Calculated properties

Crystal & Space group & Case & Theory & Remark & Result & measured \\
\hline
NaCu3F7 & C2/c, no. 15 & at 300 K & r2SCAN & - & frequency below which phonons contribute 50% of κL 52 1/cm; frequency below which phonons contribute 90% of κL 322 1/cm & - \\
CdSiP2 chalcopyrite & - & - & r²SCAN+D4 & - & second-order elastic constant C33 111 GPa; second-order elastic constant C44 58.2 GPa; second-order elastic constant C66 54.6 GPa & - \\
cubic LiZn(100)/α-MoGe2(001) & - & - & r²SCAN+rVV10 & - & work of separation 2.57 J/m²; shortest interatomic distance across the interface 2.43 Å; work function difference (LiZn minus MoGe2) -0.921 eV & - \\
Yb3InC & Pm-3m & -0.5% uniaxial strain along [111] & PBEsol & - & average volume per atom 24 Å³ per atom & - \\
BaTi5N6 & P4/nmm, no. 129 & - & r2SCAN & - & average volume per atom 12 Å³ per atom & - \\
C6H6Cl2N4O2 & P-1 & - & r²SCAN+rVV10 & - & heat of formation -0.3 eV/atom & - \\
Ra3MnPaS6 & R-3c, no. 167 & - & r²SCAN+rVV10 & - & total magnetic moment per atom 0.0 Bohr magnetons per atom & - \\
AlGaAs (81.25% Al)/GaPSb (31.25% Sb) interface, coherently strained to (001)-oriented GaAs & - & - & HSE06 + spin-orbit coupling & - & valence band offset ΔEv (positive if lower in GaP0.6875Sb0.3125) -0.636 eV; calculated band gap Eg of Al0.8125Ga0.1875As 1.967 eV; calculated band gap Eg of GaP0.6875Sb0.3125 1.456 eV & - \\
cinnabar (HgS) & P3221, no. 154 & - & r²SCAN+rVV10 & - & max. phonon frequency 358 1/cm; maximum longitudinal phonon frequency at the Gamma point 358 1/cm; average phonon frequency 154 1/cm; Debye temperature from the first moment of the phonon density of states 296 K; largest gap in the vibrational density of states (VDOS) 90 1/cm; zero-point energy 28.7 meV atom⁻¹ & HgS (phase not stated): Debye temperature 152 K (calorimetric, extrapolated to 0 K) \\
RaTeSe2 & Pm, no. 6 & - & r²SCAN+rVV10 & - & n(Te 5s) per atom summed over filled states 1.9; occupied Te 5s band centre relative to EF -11.36 eV; n(Te 5p) per atom summed over filled states 3.9; occupied Te 5p band centre relative to EF -3.21 eV; n(Se 4p) per atom summed over filled states 4.8; occupied Se 4p band centre relative to EF -2.65 eV & - \\
rhombohedral NiS(11-20)/cation-ordered rock-salt Li3NbO4(110) & - & - & r²SCAN+rVV10 & - & shortest interatomic distance across the interface 1.90 Å; interface dipole 1.35 eV & - \\
Na2NpSnSe4 & P2/m, no. 10 & - & r²SCAN+rVV10 shifted to the HSE06 gap & - & calculated absorption onset relative to the band gap 0.07 eV; α at 589 nm (direct transitions only) 7.8 per μm; ideal solar cell efficiency η (thickness L = 0.5 μm, direct absorption) 27.2 % & - \\
LaHfTaO6 & P-31c, no. 163 & free carriers (electrons) & r²SCAN + spin-orbit coupling & - & peak relaxation-time-normalized power factor at 300 K 15 ×10¹⁰ W/(m K² s); peak relaxation-time-normalized power factor at 600 K 20 ×10¹⁰ W/(m K² s); peak relaxation-time-normalized power factor at 900 K 19 ×10¹⁰ W/(m K² s) & - \\
Sr3Pd2Cu3 & Cmcm, no. 63 & - & r2SCAN & - & average volume per atom 24 Å³ per atom & - \\
MgPSe2S & C2/m & - & r²SCAN+rVV10 & - & magnesium electric field gradient (Vzz) -0.21 ×10²¹ V/m²; η of the EFG at Mg 0.14; Mg quadrupolar coupling magnitude 1.03 MHz; frequency of the uppermost Mg NQR line 0.309 MHz; phosphorus electric field gradient (Vzz) 0.31 ×10²¹ V/m²; η of the EFG at P 0.88 & - \\
Cs2NaCoF6 & C2/m, no. 12 & (100) face, terminated by Cs over F & r²SCAN+U & - & surface formation energy 0.3 J/m² & - \\
ordered CuIn0.5Ga0.5Te2 & I-4, no. 82 & (001) face, terminated by half a layer of CuIn over 2 Te, from the bulk band edges & r²SCAN+rVV10 & - & surface ionization potential (IP) 4.6 eV & - \\
SnMoGe2 & Pmc21, no. 26 & on the lattice of SnPbGe2 & r2SCAN & - & lowest optical-branch frequency at the BZ center (negative for an imaginary mode) 42.24 1/cm & - \\
cubic ZrN(100)/trigonal PtSe2(0001), fit 2 & - & - & r²SCAN+rVV10 & - & work of separation 1.49 J/m²; shortest interatomic distance across the interface 2.76 Å; work function difference (ZrN minus PtSe2) -2.82 eV & - \\
HoBe13 & Fm-3c, no. 226 & - & r2SCAN & - & R at λ = 450 nm 43 %; R at λ = 550 nm 49 %; R at λ = 633 nm 48 %; R at λ = 650 nm 48 % & - \\
C6H20I4N2O2Pb & P21/c, no. 14 & - & HSE06 & - & calculated VBM–CBM gap 2.5 eV & - \\
ZrCu4Al8 & I4/mmm & - & r2SCAN & - & Bader volume averaged over Zr sites 16.6 Å3; Bader volume averaged over Cu sites 18.8 Å3; Bader volume averaged over Al sites 12.0 Å3 & - \\
SrHgGa2Cl8 & R-3, no. 148 & - & r²SCAN+rVV10 shifted to the HSE06 gap & - & long-wavelength index of refraction 1.78; ε∞ 3.17; n(589 nm) 1.82; long-wavelength Δn 0.025; birefringence Δn at 589 nm 0.028; Abbe value 30 & - \\
TiCoB & P-62m, no. 189 & - & r2SCAN & - & heat of formation -0.7 eV/atom & - \\
monoclinic ZrO2 & P21/c, no. 14 & N(O)-v(O) & PBE0 & at or just beyond a band edge in HSE06 & E(-1/-2) - E_VBM 5.62 eV; E_CBM - E(-1/-2) 0.35 eV & - \\
Ga4CO4 & Cmc21, no. 36 & at 600 K & r2SCAN & - & 50% thermal conductivity accumulation frequency at 100 nm grain size 78 1/cm; 90% thermal conductivity accumulation frequency at 100 nm grain size 194 1/cm & - \\
HfZrCo2Zn & Imm2 & - & PBEsol+DMFT & - & maximum long-time d-shell magnetic moment in the paramagnetic phase 0.134 μB; largest instantaneous d-shell magnetic moment 1.421 μB; quasiparticle mass enhancement 1.194 & - \\
ScTiCu4ZnGa & P4/mmm, no. 123 & - & r2SCAN & - & heat of formation -0.3 eV/atom & - \\
ordered Sr2Sn0.75Ge0.25P2 & P1, no. 1 & on the lattice of Ba8Sn3GeP8 & HSE06 & - & calculated VBM–CBM gap 1.0 eV & - \\
SiTe & R-3m, no. 166 & - & r²SCAN+rVV10 & - & heat of formation 0.1 eV/atom & - \\
Sr2Au3Ga4Sn & P-4m2, no. 115 & - & r2SCAN & - & shortest Au–Ga distance 2.54 Å; shortest Ga–Sn distance 2.76 Å; shortest Sr–Ga distance 3.39 Å & - \\
MoPd12Zn3 & P4/mmm, no. 123 & - & r2SCAN & - & shortest Pd–Zn distance 2.70 Å; shortest Mo–Pd distance 2.72 Å; dNN(Pd–Pd) 2.72 Å & - \\